compound  symmetry  functional  unit cell volume (Z = 2) [Å³]
MoCrAl  No. 107  MACE-MPA-0 (machine-learned potential)  85.59